First-principles data

Calculations on rhombohedral NaPmTe2 in R-3m with r2SCAN+rVV10 yield an average Bader charge of Na of 0.86 e, an average Bader charge of Pm of 1.77 e and an average Bader charge of Te of -1.31 e.

With r2SCAN+rVV10, we obtain for C4H13NO6P2Zn in P-1 an average Bader charge of N of -1.19 e, an average Bader charge of H of 0.22 e, an average Bader charge of Zn of 1.39 e, an average Bader charge of C of -0.33 e, an average Bader charge of P of 3.66 e and an average Bader charge of O of -1.51 e.

Calculations on monoclinic BeAlF5 in C2/c with r2SCAN yield an average Bader charge of Be of 1.79 e, an average Bader charge of Al of 2.65 e and an average Bader charge of F of -0.89 e.

With r2SCAN+rVV10, we obtain for monoclinic K2CaCeTe4 in P2/m an average Bader charge of K of 0.79 e, an average Bader charge of Ca of 1.47 e, an average Bader charge of Ce of 1.73 e and an average Bader charge of Te of -1.20 e.

Calculations on BaYCo4O7 in Cmc21 with r2SCAN+U yield an average Bader charge of Ba of 1.60 e, an average Bader charge of Y of 2.25 e, an average Bader charge of Co of 1.36 e and an average Bader charge of O of -1.33 e.

Calculations on tetragonal Nb4CoAs in P4/mcc with r2SCAN yield an average Bader charge of Nb of 0.63 e, an average Bader charge of Co of -1.32 e and an average Bader charge of As of -1.20 e.

Calculations on monoclinic K3UV2Se6 in C2/m with r2SCAN+rVV10 yield an average Bader charge of K of 0.78 e, an average Bader charge of U of 1.97 e, an average Bader charge of V of 1.30 e and an average Bader charge of Se of -1.15 e.

Calculations on TiP2Se6 in Fdd2 with r2SCAN+rVV10 yield an average Bader charge of Ti of 1.74 e, an average Bader charge of P of 0.42 e and an average Bader charge of Se of -0.43 e.

Calculations on BaMg9Rh2 in I41/amd with r2SCAN yield an average Bader charge of Ba of 1.10 e, an average Bader charge of Mg of 1.03 e and an average Bader charge of Rh of -5.20 e.

With r2SCAN, we obtain for rhombohedral Ba3Lu4O9 in R3 an average Bader charge of Ba of 1.53 e, an average Bader charge of Lu of 2.13 e and an average Bader charge of O of -1.46 e.

With r2SCAN+rVV10, we obtain for orthorhombic rubidium lead tribromide in Cmcm an average Bader charge of Rb of 0.85 e, an average Bader charge of Pb of 1.20 e and an average Bader charge of Br of -0.68 e.

With r2SCAN, we obtain for CeCrPO in P4/nmm an average Bader charge of Ce of 2.03 e, an average Bader charge of Cr of 0.76 e, an average Bader charge of P of -1.52 e and an average Bader charge of O of -1.28 e.